Calculated properties

DFT-r2SCAN predicts that Cu₁₆Cd₈TiSn₇Te₃₂ (#121) has a unit cell volume (Z = 2) of 3846 Å³.
r2SCAN+rVV10 predicts that Mg₂AsI (#166) has a unit cell volume (hexagonal axes) of 296.6 Å³ and a number of atoms in the cell of 12.
DFT-r2SCAN gives Al₂N (#156) a unit cell volume of 155.9 Å³ and a number of atoms in the cell of 12.
DFT-HSE06 predicts that TiPtAl (P63/mmc) has a unit cell volume (Z = 2) of 91.08 Å³.
DFT-HSE06 predicts that Cu2GeSeS2 (Cc) has a unit cell volume (24 atoms) of 470.7 Å³.
r2SCAN-L gives MgMnRh2 (Fm-3m) (remark: not the ground state) a unit cell volume (Z = 4) of 230.0 Å³.
DFT-PBEsol predicts that In9SnBi2 (P4/mmm) has a unit cell volume (Z = 1) of 322.1 Å³ and a volume per atom of 26.84 Å³.
DFT-HSE06 predicts that YNi₂Zn (#166) has a unit cell volume (hexagonal axes, 12 atoms) of 197.4 Å³.
GFN1-xTB (tight binding) predicts that Ge2Si (P3m1) has a unit cell volume (12 atoms) of 281.9 Å³.
DFT-PBEsol predicts that β-NaFeO2-type magnesium silicon nitride has a unit cell volume (16 atoms) of 170.5 Å³.
DFT-r2SCAN predicts that Y₅ScAs₃Te₃ (#8) has a unit cell volume of 632.5 Å³ and a number of formula units Z of 2.
DFT-r2SCAN gives Cd₃Zn₃S₂Te₄ (#8) a unit cell volume (24 atoms) of 683.5 Å³ and a volume per atom of 28.48 Å³.
DFT-PBEsol gives Na₂MgCl₂Br₂ (#65) a unit cell volume (14 atoms) of 358.6 Å³.
DFT-HSE06 gives YAlO₃ (yttrium monoaluminate) (#185) a unit cell volume (30 atoms) of 348.6 Å³.
DFT-PBE gives Rb₂MnCl₆ (#164) a unit cell volume (Z = 1) of 273.2 Å³.
DFT-PBEsol gives Ga₂Al₄P₅As (#156) a unit cell volume of 248.9 Å³ and a number of formula units Z of 1.